| compound | space group | method | remark | result |
|---|---|---|---|---|
| orthorhombic calcium chlorite | #68 | r2SCAN+rVV10 | - | volume of the conventional unit cell 392.0 Å³; number of formula units Z 4; volume per atom 14.00 Å³ |
| Th3Co2Si7 | Cmmm | r²SCAN | - | volume of the conventional unit cell (Z = 2) 428.6 Å³ |
| monoclinic CrAuSe₄ | #10 | GGA-PBEsol | - | volume of the conventional unit cell (Z = 1) 127.5 Å³; volume per atom 21.25 Å³ |
| orthorhombic AgCo₂NiF₈ | #65 | GGA-PBEsol | not the ground state | volume of the conventional unit cell (24 atoms) 290.9 Å³ |
| monoclinic CsBe₂GaCl₆ | #15 | r2SCAN+rVV10 | - | volume of the conventional unit cell (Z = 4) 1196 Å³; volume per atom 29.89 Å³ |
| orthorhombic HgAsNI₂ | #38 | LDA | - | volume of the conventional unit cell (10 atoms) 293.6 Å³ |
| GaAlP2 | P-4m2 | GFN1-xTB (tight binding) | - | volume of the conventional unit cell 175.5 Å³; number of atoms in the cell 8 |
| Lu2GaAlO6 | R3 | GGA-PBE | - | volume of the conventional unit cell (hexagonal axes, 30 atoms) 331.6 Å³ |
| tetragonal Fr₃Ca₂I₂Cl₅ | #139 | r2SCAN+rVV10 | - | volume of the conventional unit cell 883.0 Å³; number of atoms in the cell 24 |
| hexagonal CaCdZn₁₀ | #191 | MACE-MPA-0 (machine-learned potential) | - | volume of the conventional unit cell 208.8 Å³; number of atoms in the cell 12 |
| monoclinic magnesium pyrosulfate | #4 | r²SCAN | - | volume of the conventional unit cell 268.8 Å³; number of formula units Z 2 |
| V5W5Ge2C8 | R3m | r²SCAN | - | volume of the conventional unit cell (hexagonal axes, 60 atoms) 645.6 Å³ |
| SrNbVO6 | P21/c | r²SCAN | - | volume of the conventional unit cell 606.2 Å³; number of formula units Z 4; volume per atom 16.84 Å³ |
| AlN | Fm-3m | PW91 | - | volume of the conventional unit cell 67.65 Å³; number of atoms in the cell 8 |
| monoclinic Ag₂HgSiSTe₃ | #8 | HSE | - | volume of the conventional unit cell (16 atoms) 477.2 Å³ |
| monoclinic Cs₃BS₃ | #14 | HSE | - | volume of the conventional unit cell 978.0 Å³; number of atoms in the cell 28 |